Calculated properties

orthorhombic Ag3Sn(100)/tetragonal HfO2(101) was studied in r2SCAN+rVV10, where its shortest nearest-neighbour distance across the interface equals 2.41 Å and its interface dipole equals 0.0702 eV.
Within r2SCAN shifted to the HSE06 gap, ZnScInO4 (space group Imma) is found to have a direct absorption edge (α = 1 μm⁻¹) of 4.23 eV, a computed onset energy in excess of the band gap Eg of 0.17 eV, a direct absorption edge (α = 10 μm⁻¹) of 5.09 eV, a direct contribution to the absorption coefficient at 589 nm of 0.00 per μm and a photovoltaic efficiency limit of a 0.5 μm film from direct optical transitions of 0.0 %.
TiS (space group Pnma) was studied in r2SCAN, where its unscreened free-electron (Drude) plasma energy equals 2.35 eV, its smallest eigenvalue of the unscreened plasma frequency tensor equals 1.82 eV, its energy of the lowest-lying plasmon equals 21.33 eV, its αs (opaque sample) equals 46 %, its T_vis of a 10 nm film equals 30 % and its width of the energy range where the principal components of Re ε differ in sign equals 0.00 eV.
Zn6ZrMg5 (space group Cmmm) was studied in r2SCAN, where its interband contribution to ε2 at 3 eV equals 15 and its interband contribution to ε2 at 5 eV equals 3.5.
BaMg2Se3 (space group Immm) was studied in r2SCAN, of the electrons alone, at long wavelengths, where its refractive index anisotropy (Δn) equals 0.099 and its refr. index equals 2.289.
Within r2SCAN, Pt6Ba2SiB (space group R-3m) is found to have a Ba 5p orbital occupancy per atom of 6.0, an EF-referenced center of mass of the occupied Ba 5p partial DOS of -13.04 eV, a Pt 5d orbital occupancy per atom of 9.1, an EF-referenced center of mass of the occupied Pt 5d partial DOS of -3.25 eV, a Si 3p orbital occupancy per atom of 3.0 and an EF-referenced center of mass of the occupied Si 3p partial DOS of -4.09 eV.
Zn4Ag4Sr3 (space group Immm) was studied in r2SCAN, where its T_vis of a 10 nm film equals 38 %, its width of the energy range where the principal components of Re ε differ in sign equals 0.00 eV and its ⟨ε2^inter⟩ (800–2500 nm) equals 36.
the 2D heterostructure YOBr/GeSe was studied in HSE06 with r2SCAN's spin-orbit shift, where its computed Eg(bottom layer) equals 1.82 eV and its computed Eg(top layer) equals 5.89 eV.